First-principles data

When Co4Ni4Pt (I4/mmm) (double counting: fixed, bands: r2scan, kelvin: 600) is calculated with r²SCAN+DMFT at 600 K with a fixed double counting, paramagnetic, the charge gap of the paramagnetic DMFT solution is 0.0 eV, the largest PM-state long-lived site magnetic moment along one axis calculated with DMFT is 0.93 μB and the max. local √⟨m_z²⟩ (DMFT) is 1.63 μB.
We ran r²SCAN+DMFT at 600 K with a fixed double counting, paramagnetic on MnRu₃Ge₆ (Pcc2) (double counting: fixed, bands: r2scan, kelvin: 600) and found that its charge gap of the paramagnetic DMFT solution is 0.0 eV, its largest PM-state long-lived site magnetic moment along one axis calculated with DMFT is 1.26 μB and its max. local √⟨m_z²⟩ (DMFT) is 2.24 μB.
When Ti6Ga2P (P-62m) is calculated with r²SCAN+DMFT at 600 K with a fixed double counting, paramagnetic, the charge gap of the paramagnetic DMFT solution is 0.0 eV, the mass renormalisation factor within DMFT is 1.20, the DMFT-calculated electronic heat capacity coefficient per f.u. is 17.2 mJ/(mol K²), the max. local √⟨m_z²⟩ (DMFT) is 1.62 μB and the largest PM-state long-lived site magnetic moment along one axis calculated with DMFT is 0.10 μB.
We ran r²SCAN+DMFT at 600 K with a fixed double counting, paramagnetic on gamma′-Ni₄N and found that its charge gap of the paramagnetic DMFT solution is 0.0 eV, its max. local √⟨m_z²⟩ (DMFT) is 1.04 μB and its largest PM-state long-lived site magnetic moment along one axis calculated with DMFT is 0.55 μB.
We ran PBEsol+DMFT at 600 K with a fixed double counting, paramagnetic on W₂Si (I4/mcm) and found that its charge gap of the paramagnetic DMFT solution is 0.0 eV, its mass renormalisation factor within DMFT is 1.09, its DMFT-calculated electronic heat capacity coefficient per f.u. is 4.3 mJ/(mol K²), its DMFT instantaneous local magnetic moment is 1.726 μB and its DMFT local moment m_loc on long timescales is 0.08 μB.
When CaCo₂Zn₃ (P6/mmm) (double counting: fixed, bands: r2scan, kelvin: 600) is calculated with r²SCAN+DMFT at 600 K with a fixed double counting, paramagnetic, the charge gap of the paramagnetic DMFT solution is 0.0 eV, the largest PM-state long-lived site magnetic moment along one axis calculated with DMFT is 0.40 μB and the max. local √⟨m_z²⟩ (DMFT) is 1.32 μB.
We ran PBEsol+DMFT at 600 K with a fixed double counting, paramagnetic on FeGa₂Al₆ (P-62m) and found that its charge gap of the paramagnetic DMFT solution is 0.0 eV, its mass renormalisation factor within DMFT is 1.50, its DMFT-calculated electronic heat capacity coefficient per f.u. is 15.0 mJ/(mol K²), its max. local √⟨m_z²⟩ (DMFT) is 1.65 μB and its largest PM-state long-lived site magnetic moment along one axis calculated with DMFT is 0.37 μB.
When VCrC (P4/nmm) (double counting: fixed, bands: pbesol, kelvin: 600) is calculated with PBEsol+DMFT at 600 K with a fixed double counting, paramagnetic, the charge gap of the paramagnetic DMFT solution is 0.0 eV, the mass renormalisation factor within DMFT is 1.27, the DMFT-calculated electronic heat capacity coefficient per f.u. is 6.7 mJ/(mol K²), the largest PM-state long-lived site magnetic moment along one axis calculated with DMFT is 0.23 μB and the max. local √⟨m_z²⟩ (DMFT) is 1.97 μB.
When V₄MnFe₂ (I4/mmm) (double counting: fixed, bands: r2scan, kelvin: 600) is calculated with r²SCAN+DMFT at 600 K with a fixed double counting, paramagnetic, the charge gap of the paramagnetic DMFT solution is 0.0 eV, the largest PM-state long-lived site magnetic moment along one axis calculated with DMFT is 0.84 μB and the max. local √⟨m_z²⟩ (DMFT) is 1.91 μB.
We ran r²SCAN+DMFT at 600 K with a fixed double counting, paramagnetic on Sc₂Fe₃Si (P6₃/mmc) and found that its charge gap of the paramagnetic DMFT solution is 0.0 eV, its max. local √⟨m_z²⟩ (DMFT) is 1.99 μB and its largest PM-state long-lived site magnetic moment along one axis calculated with DMFT is 1.01 μB.
We ran PBEsol+DMFT at 600 K with a fixed double counting, paramagnetic on Ni3Pd7 (C2/m) and found that its charge gap of the paramagnetic DMFT solution is 0.0 eV, its DMFT instantaneous local magnetic moment is 1.067 μB and its DMFT local moment m_loc on long timescales is 0.75 μB.
When Li₄Fe₃CoAs₄ (P-42m) is calculated with r²SCAN+DMFT at 600 K with a fixed double counting, paramagnetic, the charge gap of the paramagnetic DMFT solution is 0.0 eV, the max. local √⟨m_z²⟩ (DMFT) is 2.25 μB and the largest PM-state long-lived site magnetic moment along one axis calculated with DMFT is 1.30 μB.